Task: estimate the SevenNet-l3i5 (machine-learned potential) result for β-Sn3N4 (P63/m).
Answer: cell volume V (14 atoms) 243.3 Å³ and volume per atom 17.38 Å³

Q: What does PET-OMat-S+D3(BJ) (machine-learned potential) give for B4N3Sb (P-6m2, #187) (remark: doubtful: it relaxed to a cell whose proportions differ from the given one's by over 8%)?
A: The cell volume V is 109.2 Å³, the number of atoms in the cell is 8 and the volume per atom is 13.65 Å³.

Q: What does r2SCAN meta-GGA give for PdZrP2 (P4/nmm, #129)?
A: The cell volume V is 127.9 Å³ and the number of formula units Z is 2.

Task: estimate the r2SCAN meta-GGA result for CsNa2SbO4 (I-42m).
Answer: cell volume V (16 atoms) 290.6 Å³

Task: estimate the GFN1-xTB (tight binding) result for zinc-blende GaN (F-43m).
Answer: cell volume V (Z = 4) 103.3 Å³ and volume per atom 12.91 Å³

Q: What does DFT (PBE) give for Mn2HgSn2 (Cmce)?
A: The cell volume V is 776.4 Å³, the number of atoms in the cell is 40 and the volume per atom is 19.41 Å³.

Q: What does DFT (PBEsol) give for V8Hg (I4/mmm)?
A: The cell volume V (Z = 2) is 247.0 Å³.

Q: What does r2SCAN meta-GGA give for SrCaFe2O5 (P4/mmm, #123)?
A: The cell volume V (9 atoms) is 109.4 Å³ and the volume per atom is 12.16 Å³.